First-principles data

Compound	Symmetry	Method	Result
TlGeTaS5	P-1	DFT-r2SCAN	E above hull 0.0 meV/atom; cohesion energy 4.34 eV/atom; mass per unit volume 5.23 g/cm3; SOC-corrected formation energy -0.731 eV/atom
BaCrO3	C2221	r2SCAN+U	E above hull 58 meV/atom; mass per unit volume 6.18 g/cm3
orthorhombic LiVPO4	Cmcm, no. 63	r2SCAN+U	E above hull 0.0 meV/atom; mass per unit volume 3.59 g/cm3
rhombohedral Tl3Pu3HfS8	R-3m, no. 166	r2SCAN+rVV10	E above hull 27 meV/atom; cohesion energy 4.87 eV/atom; mass per unit volume 7.15 g/cm3; SOC-corrected formation energy -1.524 eV/atom